Simulation summary

## KScTe₂ [No. 166]
DFT-LDA results
remark: without LO-TO splitting
highest phonon wavenumber at q = 0 (without LO–TO splitting): 243 1/cm

## GaAlNP [P3m1], at 6 GPa
DFT (PBEsol) results
remark: without LO-TO splitting
highest phonon wavenumber at q = 0 (without LO–TO splitting): 716 1/cm